{"formula": "D022 niobium trialuminide", "case": "-1.6% equibiaxial strain in (110)", "xc": "hybrid DFT (HSE06)", "atomic volume [Å^3/atom]": 15.3}
{"formula": "Rb2ZrClI3Br2", "sg": "Cm", "xc": "DFT (LDA)", "atomic volume [Å^3/atom]": 34.4}
{"formula": "SrMg4In15 intermetallic", "sg": "P4/mmm", "xc": "DFT (r2SCAN)", "atomic volume [Å^3/atom]": 25.0}
{"formula": "Ni5GeO4(BO3)2", "sg": "Pnma", "xc": "r2SCAN+U", "atomic volume [Å^3/atom]": 9.2}
{"formula": "Ga8PAs3Sb4", "sg": "R3m", "xc": "DFT-PBEsol", "atomic volume [Å^3/atom]": 25.2}
{"formula": "C15H17N5O2", "sg": "P-1", "xc": "r2SCAN+rVV10", "atomic volume [Å^3/atom]": 9.1}
{"formula": "SrMgPdGe2", "sg": "I-4m2", "xc": "DFT (r2SCAN)", "atomic volume [Å^3/atom]": 20.8}
{"formula": "Sr6YCr(BO3)6", "sg": "R-3", "xc": "hybrid DFT (HSE06)", "atomic volume [Å^3/atom]": 12.3}